Calculated properties

We ran r²SCAN on TaPt₃ (P2₁/m) and found that its Ta 5d partial density of states at the Fermi level per eV per Ta atom is 0.48 and its Pt 5d partial density of states at the Fermi level per eV per Pt atom is 0.19.

We ran r²SCAN on SrCaRhP (Amm2) and found that its Sr 4d partial density of states at the Fermi level per eV per Sr atom is 0.13, its Ca 3d partial density of states at the Fermi level per eV per Ca atom is 0.092, its Rh 4d partial density of states at the Fermi level per eV per Rh atom is 0.22 and its P 3p partial density of states at the Fermi level per eV per P atom is 0.14.

When Y₄NiSb (P2₁/m) is calculated with r²SCAN, the Y 4d partial density of states at the Fermi level per eV per Y atom is 0.69, the Ni 3d partial density of states at the Fermi level per eV per Ni atom is 0.24, the Sb 5s partial density of states at the Fermi level per eV per Sb atom is 0.011 and the Sb 5p partial density of states at the Fermi level per eV per Sb atom is 0.11.

When Ag₅Al₄ (C2/m) is calculated with r²SCAN, the Ag 4d partial density of states at the Fermi level per eV per Ag atom is 0.054 and the Al 3p partial density of states at the Fermi level per eV per Al atom is 0.28.

When Hf₂Ga₃ (P4/m) is calculated with r²SCAN, the Hf 5d partial density of states at the Fermi level per eV per Hf atom is 0.74, the Ga 4s partial density of states at the Fermi level per eV per Ga atom is 0.039 and the Ga 4p partial density of states at the Fermi level per eV per Ga atom is 0.19.

We ran r²SCAN on Sc₂Mg₃Zn₃ (R3m) and found that its Sc 3d partial density of states at the Fermi level per eV per Sc atom is 0.80 and its Zn 3d partial density of states at the Fermi level per eV per Zn atom is 0.008.

We ran r2SCAN+rVV10 on AgTa₂S₄ (P3m1) and found that its Ag 4d partial density of states at the Fermi level per eV per Ag atom is 0.020, its Ta 5d partial density of states at the Fermi level per eV per Ta atom is 0.90 and its S 3p partial density of states at the Fermi level per eV per S atom is 0.12.

When La₂CoAgIn (P4/mmm) is calculated with r²SCAN, the La 5d partial density of states at the Fermi level per eV per La atom is 0.94, the La 4f partial density of states at the Fermi level per eV per La atom is 0.084, the Co 3d partial density of states at the Fermi level per eV per Co atom is 0.64, the Ag 4d partial density of states at the Fermi level per eV per Ag atom is 0.034, the In 5s partial density of states at the Fermi level per eV per In atom is 0.009 and the In 5p partial density of states at the Fermi level per eV per In atom is 0.91.

We ran r2SCAN+rVV10 on CuPtTe4 (P2/m) and found that its Cu 3d partial density of states at the Fermi level per eV per Cu atom is 0.26, its Pt 5d partial density of states at the Fermi level per eV per Pt atom is 0.25, its Te 5s partial density of states at the Fermi level per eV per Te atom is 0.023 and its Te 5p partial density of states at the Fermi level per eV per Te atom is 0.54.

When CrRu2Ir5 (Fmm2) is calculated with r²SCAN, the Cr 3d partial density of states at the Fermi level per eV per Cr atom is 1.08, the Ru 4d partial density of states at the Fermi level per eV per Ru atom is 1.08 and the Ir 5d partial density of states at the Fermi level per eV per Ir atom is 0.77.

We ran r²SCAN on BaSr2CaCu (P4/mmm) and found that its Ba 5d partial density of states at the Fermi level per eV per Ba atom is 1.58, its Sr 4d partial density of states at the Fermi level per eV per Sr atom is 0.82, its Ca 3d partial density of states at the Fermi level per eV per Ca atom is 0.40 and its Cu 3d partial density of states at the Fermi level per eV per Cu atom is 0.035.

We ran r²SCAN on CaAu₂Al₂ (P4/nmm) and found that its Ca 3d partial density of states at the Fermi level per eV per Ca atom is 0.43, its Au 5d partial density of states at the Fermi level per eV per Au atom is 0.089 and its Al 3p partial density of states at the Fermi level per eV per Al atom is 0.50.

When Ag₂ZnSbS₄ (I4̄) is calculated with r²SCAN, the Ag 4d partial density of states at the Fermi level per eV per Ag atom is 0.078, the Zn 3d partial density of states at the Fermi level per eV per Zn atom is 0.014, the Sb 5s partial density of states at the Fermi level per eV per Sb atom is 0.47, the Sb 5p partial density of states at the Fermi level per eV per Sb atom is 0.008 and the S 3p partial density of states at the Fermi level per eV per S atom is 0.41.

We ran r²SCAN on Ca₂YNi₄Ga₂ (C2/m) and found that its Ca 3d partial density of states at the Fermi level per eV per Ca atom is 0.32, its Y 4d partial density of states at the Fermi level per eV per Y atom is 0.65, its Ni 3d partial density of states at the Fermi level per eV per Ni atom is 0.54, its Ga 4s partial density of states at the Fermi level per eV per Ga atom is 0.041 and its Ga 4p partial density of states at the Fermi level per eV per Ga atom is 0.63.

We ran r²SCAN on SrCo₃Ga₂ (P6/mmm) and found that its Sr 4d partial density of states at the Fermi level per eV per Sr atom is 0.45, its Co 3d partial density of states at the Fermi level per eV per Co atom is 0.67, its Ga 4s partial density of states at the Fermi level per eV per Ga atom is 0.025 and its Ga 4p partial density of states at the Fermi level per eV per Ga atom is 0.33.

We ran r²SCAN on V₃C₂ (P2₁/m) and found that its V 3d partial density of states at the Fermi level per eV per V atom is 1.01 and its C 2p partial density of states at the Fermi level per eV per C atom is 0.071.

When YMgPd₂ (Fm3̄m) is calculated with r²SCAN, the Y 4d partial density of states at the Fermi level per eV per Y atom is 0.82 and the Pd 4d partial density of states at the Fermi level per eV per Pd atom is 0.17.

We ran r²SCAN on Ag₃Au₇Zn₂ (P2/m) and found that its Ag 4d partial density of states at the Fermi level per eV per Ag atom is 0.042, its Au 5d partial density of states at the Fermi level per eV per Au atom is 0.074 and its Zn 3d partial density of states at the Fermi level per eV per Zn atom is 0.005.

When Y₅GeAs₄ (I4/m) is calculated with r²SCAN, the Y 4d partial density of states at the Fermi level per eV per Y atom is 0.24, the Ge 4s partial density of states at the Fermi level per eV per Ge atom is 0.004, the Ge 4p partial density of states at the Fermi level per eV per Ge atom is 1.33, the As 4s partial density of states at the Fermi level per eV per As atom is 0.003 and the As 4p partial density of states at the Fermi level per eV per As atom is 0.24.

When AuCu3-type LuPt₃ is calculated with r²SCAN, the Lu 5d partial density of states at the Fermi level per eV per Lu atom is 0.23, the Lu 4f partial density of states at the Fermi level per eV per Lu atom is 0.003 and the Pt 5d partial density of states at the Fermi level per eV per Pt atom is 0.79.

We ran r²SCAN on NiPd₅Pt₆ (Immm) and found that its Ni 3d partial density of states at the Fermi level per eV per Ni atom is 1.29, its Pd 4d partial density of states at the Fermi level per eV per Pd atom is 1.17 and its Pt 5d partial density of states at the Fermi level per eV per Pt atom is 1.20.

We ran r²SCAN on Ca₆Pt₅ (Immm) and found that its Ca 3d partial density of states at the Fermi level per eV per Ca atom is 0.20 and its Pt 5d partial density of states at the Fermi level per eV per Pt atom is 0.10.

We ran r²SCAN on Fe₃Ni₄Pt₄ (Immm) and found that its Fe 3d partial density of states at the Fermi level per eV per Fe atom is 0.59, its Ni 3d partial density of states at the Fermi level per eV per Ni atom is 1.01 and its Pt 5d partial density of states at the Fermi level per eV per Pt atom is 0.31.

We ran r²SCAN on YSc2Ni4Ge4 (Immm) and found that its Y 4d partial density of states at the Fermi level per eV per Y atom is 0.58, its Sc 3d partial density of states at the Fermi level per eV per Sc atom is 0.39, its Ni 3d partial density of states at the Fermi level per eV per Ni atom is 0.43, its Ge 4s partial density of states at the Fermi level per eV per Ge atom is 0.010 and its Ge 4p partial density of states at the Fermi level per eV per Ge atom is 0.25.